Calculated properties

Formula	Symmetry	Case	measured	Method	Result
Mn₃Cu	Pmmn	-1.5% uniaxial strain along [001]	-	PBEsol+DMFT	Sommerfeld coefficient γ 24.292 mJ/(mol K²)
Sc2CoGeSi	C2/m	-	-	r²SCAN	formation energy relative to the convex hull 3 meV/atom; energy of cohesion 5.09 eV per atom; electronic density of states at the Fermi level N(EF) 0.54 per eV per atom; bare electronic specific heat coefficient γ 6.30 mJ/(mol K²); density 5.05 g/cm³
CuNi₂Co₃	P4/mmm	-	-	PBEsol+DMFT	Sommerfeld coefficient γ 114.06 mJ/(mol K²)
Co6Sn5Al	Cmmm	+1.2% biaxial strain in the (010) plane	-	PBEsol+DMFT	Sommerfeld coefficient γ 69.77 mJ/(mol K²)
Hf₂ZrTi₃N₆	C2/m	-	-	PBEsol+DMFT	Sommerfeld coefficient γ 11.86 mJ/(mol K²)
W₂NiPt	Pmmm	-	-	PBEsol+DMFT	Sommerfeld coefficient γ 7.384 mJ/(mol K²)
Sr₂Cu₃AgSn₄	P-4m2	-	-	r²SCAN	formation energy relative to the convex hull 28 meV/atom; energy of cohesion 3.47 eV per atom; electronic density of states at the Fermi level N(EF) 0.38 per eV per atom; bare electronic specific heat coefficient γ 8.9 mJ/(mol K²); density 6.89 g/cm³; formation enthalpy with spin-orbit coupling -0.348 eV per atom
NbMoPtAl₅	Pmm2	-	-	PBEsol+DMFT	Sommerfeld coefficient γ 7.568 mJ/(mol K²)
Ba6Au3Bi	P21/m	-	-	r²SCAN	formation energy relative to the convex hull 41 meV/atom; energy of cohesion 3.23 eV per atom; electronic density of states at the Fermi level N(EF) 0.59 per eV per atom; bare electronic specific heat coefficient γ 13.8 mJ/(mol K²); density 6.27 g/cm³; formation enthalpy with spin-orbit coupling -0.750 eV per atom
gamma-manganese sulfide (MnS)	P6₃mc	-	MnS (α, Fm-3m): standard entropy 78.2 J/(mol K) (298.15 K)	r²SCAN	phonon contribution to the entropy (T = 50 K) 7.8 J/(mol K); phonon contribution to the entropy (T = 100 K) 21.2 J/(mol K); phonon contribution to the entropy (T = 200 K) 45.0 J/(mol K); phonon contribution to the entropy (T = 298 K) 62.2 J/(mol K); phonon contribution to the entropy (T = 600 K) 95.4 J/(mol K); phonon contribution to the entropy (T = 1000 K) 120.4 J/(mol K)
Co2Ga3	P4/mmm	double counting: fixed, bands: pbesol, kelvin: 600	-	PBEsol+DMFT at 600 K with a fixed double counting	spectral weight on magnetic ions normalised to the total at the poorer edge of the DMFT energy gap, assigned 0 if there is no gap or a broad band sets it 0.00 %; electronic heat capacity coefficient by DMFT 19.0 mJ/(mol K²)
Fe₆NiGe₆	Immm	-	-	r²SCAN	formation energy relative to the convex hull 120 meV/atom; energy of cohesion 4.27 eV per atom; electronic density of states at the Fermi level N(EF) 0.45 per eV per atom; bare electronic specific heat coefficient γ 13.8 mJ/(mol K²); density 7.90 g/cm³
LaZn₂Ga₂	P4/nmm	-	-	r²SCAN	formation energy relative to the convex hull 17 meV/atom; energy of cohesion 3.08 eV per atom; electronic density of states at the Fermi level N(EF) 0.29 per eV per atom; bare electronic specific heat coefficient γ 3.35 mJ/(mol K²); density 6.97 g/cm³
VCu₂	-	(101) slab, about 10 Å thick ({331} on the underlying cubic axes)	-	PBEsol+DMFT	Sommerfeld coefficient γ 10.800 mJ/(mol K²)
Ba₂RuRhGa₆	Immm	-	-	r²SCAN	formation energy relative to the convex hull 35 meV/atom; energy of cohesion 3.84 eV per atom; electronic density of states at the Fermi level N(EF) 0.42 per eV per atom; bare electronic specific heat coefficient γ 9.9 mJ/(mol K²); density 6.64 g/cm³
CoRuP₂	P2₁/m	-	-	PBEsol+DMFT	Sommerfeld coefficient γ 2.804 mJ/(mol K²)
SrMg₅Ir₂	Immm	-	-	r²SCAN	formation energy relative to the convex hull 23 meV/atom; energy of cohesion 3.39 eV per atom; electronic density of states at the Fermi level N(EF) 0.35 per eV per atom; bare electronic specific heat coefficient γ 6.64 mJ/(mol K²); density 5.57 g/cm³; formation enthalpy with spin-orbit coupling -0.293 eV per atom
Sc₂AuZn	P4/mmm	-	-	r²SCAN	formation energy relative to the convex hull 0.0 meV/atom; energy of cohesion 3.89 eV per atom; electronic density of states at the Fermi level N(EF) 0.39 per eV per atom; bare electronic specific heat coefficient γ 3.68 mJ/(mol K²); density 7.75 g/cm³; formation enthalpy with spin-orbit coupling -0.672 eV per atom
Tb₅SnTe₅	C2/m	-	-	r2SCAN+rVV10, harmonic	maximum phonon frequency (r2SCAN) 161 cm-1; entropy of lattice vibrations at 298 K at the r2SCAN level 488 J/(mol K); largest imaginary phonon frequency (r2SCAN, given as negative, 0 if none) 0 cm-1; one-dimensional root-mean-square displacement of tellurium at 0 K from r2SCAN 0.0388 angstrom; r2SCAN Te-projected mean phonon frequency ⟨ω⟩ 107 cm-1; ⟨F⟩_Te (r²SCAN) 96 N/m
Ca₂AgSn	Fm-3m	-	-	r²SCAN	formation energy relative to the convex hull 25 meV/atom; energy of cohesion 3.14 eV per atom; electronic density of states at the Fermi level N(EF) 0.50 per eV per atom; bare electronic specific heat coefficient γ 4.68 mJ/(mol K²); density 4.81 g/cm³; formation enthalpy with spin-orbit coupling -0.571 eV per atom
Ca₃Pt₅Zn₆	Pmmn	-	-	r²SCAN	formation energy relative to the convex hull 27 meV/atom; energy of cohesion 3.86 eV per atom; electronic density of states at the Fermi level N(EF) 0.37 per eV per atom; bare electronic specific heat coefficient γ 12.2 mJ/(mol K²); density 9.85 g/cm³; formation enthalpy with spin-orbit coupling -0.729 eV per atom
YRhAs	Pnma	-	-	r²SCAN	formation energy relative to the convex hull 41 meV/atom; energy of cohesion 5.37 eV per atom; electronic density of states at the Fermi level N(EF) 0.67 per eV per atom; bare electronic specific heat coefficient γ 4.74 mJ/(mol K²); density 8.02 g/cm³
Ta₄SnC₂P	P-6m2	-	-	r²SCAN	formation energy relative to the convex hull 86 meV/atom; energy of cohesion 7.33 eV per atom; electronic density of states at the Fermi level N(EF) 0.38 per eV per atom; bare electronic specific heat coefficient γ 7.12 mJ/(mol K²); density 12.77 g/cm³; formation enthalpy with spin-orbit coupling -0.613 eV per atom
W₅Co	Cmmm	-2.25% uniaxial strain along [100], other dimensions held	-	PBEsol+DMFT	Sommerfeld coefficient γ 35.640 mJ/(mol K²)
RhAu₃Zn₄	P4/mmm	-	-	r²SCAN	formation energy relative to the convex hull 23 meV/atom; energy of cohesion 3.00 eV per atom; electronic density of states at the Fermi level N(EF) 0.24 per eV per atom; bare electronic specific heat coefficient γ 4.48 mJ/(mol K²); density 13.22 g/cm³; formation enthalpy with spin-orbit coupling -0.301 eV per atom
Nd₄Si₂O₇Se₃	I4₁/amd	-	-	r²SCAN	CV at 50 K 80 J/(mol K); CV at 100 K 171 J/(mol K); CV at 200 K 266 J/(mol K); CV at 298 K 312 J/(mol K); CV at 600 K 368 J/(mol K); CV at 1000 K 387 J/(mol K)
Zr₃Ni	Cmcm	-	-	r²SCAN	formation energy relative to the convex hull 5 meV/atom; energy of cohesion 5.65 eV per atom; electronic density of states at the Fermi level N(EF) 1.11 per eV per atom; bare electronic specific heat coefficient γ 10.48 mJ/(mol K²); density 6.93 g/cm³
CoIn₂ (010) surface	Fddd	7.0 Å film	-	PBEsol+DMFT	Sommerfeld coefficient γ 17.793 mJ/(mol K²)
Pt5NiAg4	P4/mmm	on the lattice of Pt5NiZn4	-	PBEsol+DMFT	Sommerfeld coefficient γ 40.32 mJ/(mol K²)
Hf₂VSi₂Ge	Cmmm	-	-	PBEsol+DMFT	Sommerfeld coefficient γ 11.676 mJ/(mol K²)
Ir₃Ge₇	Im-3m	-	-	r²SCAN	CV at 50 K 62 J/(mol K); CV at 100 K 156 J/(mol K); CV at 200 K 219 J/(mol K); CV at 298 K 235 J/(mol K); CV at 600 K 246 J/(mol K); CV at 1000 K 248 J/(mol K)
Mg5PdAg4	P4/mmm	-	-	r²SCAN	formation energy relative to the convex hull 1 meV/atom; energy of cohesion 2.73 eV per atom; electronic density of states at the Fermi level N(EF) 0.30 per eV per atom; bare electronic specific heat coefficient γ 7.2 mJ/(mol K²); density 6.23 g/cm³